Simulation summary

* CuZrMg in I4mm, #107: DFT-r2SCAN Mg-site Vzz -0.82 ×10²¹ V/m², asymmetry parameter η of the Mg EFG tensor 0.00, magnitude of the Mg quadrupole coupling constant 3.93 MHz, highest NQR transition frequency for Mg 1.18 MHz, Zr-site Vzz 0.59 ×10²¹ V/m², asymmetry parameter η of the Zr EFG tensor 0.00
* Bi3S3O2 in I4/mmm, +3% uniaxial strain along [100], other dimensions held: r²SCAN+D3(BJ) average nearest-neighbor distance ⟨dNN⟩ 2.407 angstrom, minimum first-shell distance around O 2.334 angstrom, d_max from O to its first coordination shell 2.370 angstrom
* amorphous SiO1.71N0.19–GaN interface: r²SCAN with hybrid band edges (remark: a learned potential made the glass) barrier height for holes going from the semiconductor to the insulator 1.54 eV
* Co3FeSc4(100) in I4/mmm, #139, 6.5 Å thin film: PET-OMat-S (machine-learned potential) surface energy per unit area 1.60 J m-2
* Sr2BeReN4 in P21/m: DFT-HSE06 bandgap calculated with spin–orbit coupling (SOC) 0.00 eV
* TiGeTe6 in C2/m, #12: r²SCAN + spin-orbit coupling (remark: The undoped crystal's own electrons and holes change the coefficient by 10 μV/K or more up to 10¹⁹ per cm³ at 600 K and up to 10²⁰ at 900 K, and the second set's often at heavier doping and lower temperature too. Those values, of which some even have their sign reversed, hang on the gap, and on giving electrons and holes the same relaxation time. r2SCAN usually makes a gap too narrow. HSE06 gives these bands a gap of 0.48 eV) Seebeck coefficient at zero doping and T = 300 K -96 μV/K, Seebeck coefficient at zero doping and T = 600 K -42 μV/K, Seebeck coefficient at zero doping and T = 900 K -12 μV/K
* LaYRu4P4 in P4/mmm: DFT-r2SCAN ρλ figure of merit along the worst transport axis 19.5 ×10⁻¹⁶ Ω m²
* NiAs-type SnIr(10-11), top layer Sn, then Ir and, on the other side, top layer Ir, then Sn: DFT-r2SCAN mean surface energy γ 1.66 J m-2, directionally averaged mean tensile surface stress f 0.7 N/m
* Hf27P16 in Immm, #71: DFT-r2SCAN saturation magnetic polarisation Js 0.012 T, spin polarization at the Fermi level 3 %
* C16H16N2O10Zn in P1, #1: r²SCAN+rVV10 shifted to the HSE06 gap photon energy at which the direct absorption coefficient reaches 1 μm⁻¹ 4.21 eV, computed absorption threshold measured from the band-gap energy 0.19 eV, photon energy at which the direct absorption coefficient reaches 10 μm⁻¹ 4.59 eV, absorption coefficient at 589 nm from direct transitions 0.00 per μm, limiting efficiency of a 0.5-micrometre-thick solar cell based on the direct absorption spectrum 0.0 %
* RhNb14Ta in P4/mmm, #123: DFT-r2SCAN unscreened Drude plasma frequency ħω_p 6.80 eV, lowest plasmon energy 10.54 eV, −Re(ε)/Im(ε) at a wavelength of 633 nm 0.31, solar absorptance αs (opaque) 31 %, daylight transmittance of a 10 nm film 18 %, hyperbolic bandwidth 0.00 eV
* AgK2SbS4 in Pnn2, #34, Vac_Ag, 2a site at x = 0, y = 0, z = 0.51, growth conditions giving the lowest defect formation energy: r²SCAN+rVV10 with HSE06 band edges (remark: further charges may be stable) E_form (EF at midgap) -0.08 eV
* Pt6TiY in P4/mmm, #123: DFT-r2SCAN ρa(300 K) 17 uOhm cm, c-axis resistivity at 300 K 16 uOhm cm
* ordered Sr0.5Ca0.5O in I41/amd, #141: DFT-r2SCAN averaged Sr self-IFC 146 N/m, averaged Ca self-IFC 122 N/m, averaged O self-IFC 103 N/m
* MoW2GeC4 in P3m1, #156, lattice parameters set to W2MoSiC4 values: DFT-PBEsol lowest zone-center optical phonon frequency (negative if imaginary) 31.08 cm^-1
* Bi6ScNb3O18 in P1: DFT-HSE06 computed E_gap 3.81 eV
* Cs2CaGeCl6 in Fm-3m: r²SCAN+rVV10 shear elastic modulus 17 GPa, modulus of elasticity 43 GPa
* Fe2Si3 in Pbcn, #60: DFT-r2SCAN electron DOS mass mde 2.9 m0, effective density of states in the conduction band at 300 K 1.3e+20 cm⁻³, ΔE to next CB 0.00 eV, effective hole mass 0.41 m0, density of states effective mass of holes 0.43 m0, effective density of states for holes at T = 300 K 7.2e+18 cm⁻³
* RuTlNaF6 in F-43m, #216: DFT-r2SCAN spin polarisation near the Fermi level -100 %, maximum site-projected spin moment 1.538 Bohr magnetons
* GaRb3F6 in Fm-3m, #225: DFT-HSE06 computed E_gap 8.17 eV
* G-phase Al12Mn: DFT-r2SCAN root-mean-square displacement of Mn along one axis at 0 K 0.039 angstrom, root-mean-square displacement of Al along one axis at 0 K 0.054 angstrom
* 2D heterostructure ZrSSe/MoSeS: r²SCAN+rVV10 with HSE06 band edges (remark: this method failed a lab check: barrier for holes) barrier height for holes going from the bottom layer to the top layer 0.029 eV
* RbNa3Hg4 in Pmma: Ziman's formula (on r²SCAN's electron-phonon coupling, with PBEsol's spin-orbit correction) (1/ρ)(dρ/dT) of the phonon-limited resistivity at 300 K in r2SCAN with any SOC correction 0.337 % per K
* CrSe3O9 in Cc, #9: DFT-r2SCAN Cr magnetic moment 1.66 Bohr magnetons
* AuSrSb in P63/mmc, #194: r²SCAN+rVV10 average Bader volume of Sr 19.6 Å^3, average Bader volume of Au 29.9 Å^3, average Bader volume of Sb 33.6 Å^3
* ordered Ga0.5Al0.5P in P-4m2, #115: r²SCAN+rVV10 atomic volume 20.3 Å3/atom
* DyLi3Sb2 in P-3m1, #164, Vac_Li, 1a site at x = 0, y = 0, z = 0, growth conditions giving the lowest defect formation energy: r²SCAN with HSE06 band edges (remark: Its formation energy is below zero at every Fermi level, so either the crystal takes up this defect in bulk, or a competing phase that would limit it isn't listed) E_form (EF at midgap) -0.23 eV
* zinc orthostannate (Zn2SnO4) in P4122, #91, O_i: DFT-HSE06 donor level (+1/0) above Ev 0.92 eV, donor level (+1/0) below Ec 2.39 eV, transition level (0/-2) above Ev 3.12 eV, transition level (0/-2) below Ec 0.20 eV
* La6GeAs2Se3 in C2/m, #12: r²SCAN+rVV10 Ge-site Vzz 0.81 ×10²¹ V/m², asymmetry parameter η of the Ge EFG tensor 0.71, magnitude of the Ge quadrupole coupling constant 3.83 MHz, highest NQR transition frequency for Ge 0.612 MHz, As-site Vzz 1.33 ×10²¹ V/m², asymmetry parameter η of the As EFG tensor 0.34
* GaIrCoSc in F-43m, #216: DFT-r2SCAN 3d orbital population per Sc atom (occupied states) 2.0, centroid of the occupied Sc 3d PDOS (EF = 0) -2.49 eV, 3d orbital population per Co atom (occupied states) 7.9, centroid of the occupied Co 3d PDOS (EF = 0) -1.60 eV, 5d orbital population per Ir atom (occupied states) 8.1, centroid of the occupied Ir 5d PDOS (EF = 0) -2.77 eV
* CaGeF in R-3m, #166: DFT-r2SCAN averaged Ca self-IFC 87 N/m, averaged Ge self-IFC 148 N/m, averaged F self-IFC 68 N/m
* Ba2LuSbO6 in Fm-3m: DFT-r2SCAN formation energy per atom -2.96 eV atom⁻¹